Computed values

Formula & Theory & Remark & Result \\
\hline
amorphous germanium-antimony-selenium (6 at.% Ge, 34 at.% Sb and 60 at.% Se) & r2SCAN with HSE06's shift & a learned potential made the glass; this method failed a lab check: Tauc gap, between like materials & calculated E_Tauc 1.44 eV \\
amorphous (Ge0.47Te0.53)O2 & r2SCAN with HSE06's shift & a learned potential made the glass & calculated E_Tauc 3.875 eV; optical constant n at 633 nm 1.968 \\
amorphous Si39.5Al2.5O8.7N49.3 & r2SCAN with HSE06's shift & a learned potential made the glass & calculated E_Tauc 4.468 eV; optical constant n at 633 nm 1.948 \\
amorphous Hf-doped Ta2O5 (13 cation % Hf) & r2SCAN with HSE06's shift & a learned potential made the glass & calculated E_Tauc 4.644 eV; optical constant n at 633 nm 2.115 \\